DFT (r2SCAN) predicts that SrCa4Mg2 [Cmmm, orthorhombic] has a theoretical band gap of 0.00 eV.
r²SCAN0 gives apatite calcium fluoride phosphate a bulk modulus of 98 GPa. In experiments on it, the bulk modulus is 98 GPa (fluorapatite).
r²SCAN shifted to the HSE06 gap gives PrNHCl [P63mc] a refractive index at 589 nm (across c) of 2.11 and a refractive index at 589 nm (along c) of 1.87.
r²SCAN+U gives Y2MoO5 [Pnma, orthorhombic] a rms displacement at 298 K (O, a) of 0.070 Å, a rms displacement at 298 K (O, b) of 0.067 Å and a rms displacement at 298 K (O, c) of 0.069 Å.
r²SCAN+rVV10 predicts that K3Ag2Cl6 [I4/mmm, tetragonal] has a mean Bader basin volume (K) of 22.2 Å³, a mean Bader basin volume (Ag) of 19.5 Å³ and a mean Bader basin volume (Cl) of 32.6 Å³.
mBJ predicts that CsKTeCl4I2 [I-4m2, tetragonal] has a median energy of the optical transitions of 5.156 eV.
r²SCAN with HSE06 band edges predicts that Re on C's site in 4H-SiC [P63mc] (site 2a at 0 0 0.19) (remark: further charges may be stable) has a zero phonon line (hole capture at charge 0) of 1.94 eV, a relaxation energy (hole capture at charge 0) of 0.38 eV, a mean phonon energy (hole capture at charge 0) of 70 meV, a classical barrier to nonradiative capture (hole capture at charge 0) of 1.61 eV, an emission peak if radiative (hole capture at charge 0) of 1.56 eV and an emission width at 300 K (hole capture at charge 0) of 0.41 eV.
r²SCAN+rVV10 with HSE06 band edges predicts that a Se interstitial in HgZn3Se4 [Pmn2_1, orthorhombic] has a unpaired electrons (charge +1) of 1 and a unpaired electrons (charge 0) of 0.00.
hybrid DFT (HSE06) predicts that InPuBr5 [P-1, triclinic] has a theoretical least direct gap of 0.43 eV.
DD-RSH-CAM predicts that antisite K on the Cd sublattice in K2Cd(SeO3)2 [R-3m, rhombohedral] (remark: further charges may be stable) has a transition level above valence band (0/-1) of 1.73 eV and a transition level below conduction band (0/-1) of 5.82 eV.
r²SCAN+rVV10 predicts that Na2NpSbTe4 [P2/m, monoclinic] has an energy above hull of 9 meV/atom, a cohesive energy of 3.42 eV/atom, a density of 5.94 g/cm³ and a formation energy with spin-orbit coupling of -0.870 eV/atom.
r²SCAN+D3(BJ) predicts that InHSe [P-1, triclinic] has a formation energy of -0.43 eV/atom.
r²SCAN + SOC gives CuInS2 [Pna21] (remark: The undoped crystal's own electrons and holes change the coefficient by 10 μV/K or more up to 10¹⁹ per cm³ at 600 K and up to 10²⁰ at 900 K, and the second set's often at heavier doping and lower temperature too. Those values, of which some even have their sign reversed, hang on the gap, and on giving electrons and holes the same relaxation time. r2SCAN usually makes a gap too narrow. HSE06 gives these bands a gap of 1.21 eV) a undoped Seebeck coefficient with scattering by density of states (300 K) of -600 μV/K, a undoped Seebeck coefficient with scattering by density of states (600 K) of -276 μV/K and a undoped Seebeck coefficient with scattering by density of states (900 K) of -174 μV/K.
PET-OMAD-S (machine-learned potential) gives Sb3Al2AsN2P2 [Cm, monoclinic] a lowest optical phonon at the zone centre (negative if imaginary) of 39.62 cm⁻¹.
r²SCAN+rVV10 gives RbAgCu2Br4 [I222, orthorhombic] a field gradient Vzz (Rb) of 1.31 ×10²¹ V/m², a field gradient's asymmetry (Rb) of 0.31, a quadrupole coupling size (Rb) of 4.24 MHz, a highest NQR line (Rb) of 2.15 MHz, a field gradient Vzz (Ag) of -2.45 ×10²¹ V/m² and a field gradient's asymmetry (Ag) of 0.09.
DFT (r2SCAN) predicts that Na2Hg2TeSe [C2/m, monoclinic] has a hole mass (harmonic mean over directions) of 0.462 m_e, a highest zone-centre vibration of the computed cell of 221.5 cm⁻¹ and an energy of mixing from NaHgSe and NaHgTe in the C2/m structure of 4.761 meV/atom.
DFT (r2SCAN) predicts that Pb4S2SeTe [R3m] has a theoretical band gap of 0.65 eV.
DFT (PBEsol) predicts that MgLaAgSi2 [I-4m2, tetragonal] has a bulk modulus of 85 GPa.
r²SCAN+U shifted to the HSE06 gap predicts that Sr3NiOs2O9 [P-3m1, trigonal] has a theoretical onset above band gap of 0.03 eV, an onset of direct absorption at 10 per μm of 2.53 eV, a direct absorption at 589 nm of 0.00 per μm and an efficiency of an ideal solar cell 0.5 μm thick by direct absorption of 13.6 %.
DFT (LDA) gives Co6Mg3AlSi2 [Immm, orthorhombic] a volume of 11.2 Å³/atom.
hybrid DFT (HSE06) gives La2AgGeSe5 [Cmc21] a theoretical band gap of 0.00 eV.
hybrid DFT (HSE06) gives CdSiN2 [I-42d, tetragonal] (+1.2% (001) biaxial strain) a theoretical band gap of 3.02 eV.
rev-vdW-DF2 predicts that Sn2V2SSe7 [P3m1, trigonal] (lattice parameters set to Ti2V2SSe7 values) has a density of states within about 0.4 eV of the Fermi level of 0.658 states/eV per atom, a spin polarisation near the Fermi level of -8.24 % and a largest spin moment on one atom of 0.790 μB.
DFT (r2SCAN) gives IrTe2 on AlGaN2(000-1) an interface energy of 2.12 J/m².
r²SCAN+U gives Cu2PaF8 [Fmm2, orthorhombic] a formation energy of -2.94 eV/atom.
DFT (r2SCAN) gives CoCuAl6 [P-6m2] a volume of 14.4 Å³/atom.
r²SCAN+U predicts that LiUF4 [C2/c] has a mean Bader basin volume (Li) of 3.1 Å³, a mean Bader basin volume (U) of 18.6 Å³ and a mean Bader basin volume (F) of 15.1 Å³.
r²SCAN+rVV10 gives Ba2BiSbTe5 [Cmc2_1, orthorhombic] a plasma frequency of 0.87 eV, a rms Fermi velocity of 3.67 ×10⁵ m/s, a resistivity times mean free path of 253 ×10⁻¹⁶ Ω m², a lowest plasma frequency of 0.51 eV, a highest plasma frequency of 1.05 eV and a resistivity times mean free path along best axis of 188 ×10⁻¹⁶ Ω m².
DFT (r2SCAN) gives MgPd5Ag2 [I4/mmm, tetragonal] a colour CIELAB (L*) of 82, a colour CIELAB (a*) of 0.00, a colour CIELAB (b*) of 4 and a colour CIELAB (C*) of 4.
DFT (r2SCAN) predicts that Ti3PtC [Cmcm, orthorhombic] has a width of hyperbolic range of 0.00 eV and a mean interband ε2 from 800 to 2500 nm of 42.
DFT (r2SCAN) gives Ta3V3Rh2 [Pmm2, orthorhombic] a formation energy of -0.30 eV/atom.
DFT (r2SCAN) gives ZrNb2Al4 [I4/mmm, tetragonal] an elastic constant (C11) of 244 GPa, an elastic constant (C12) of 97.6 GPa, an elastic constant (C13) of 77.2 GPa, an elastic constant (C33) of 238 GPa, an elastic constant (C44) of 94.3 GPa and an elastic constant (C66) of 133 GPa.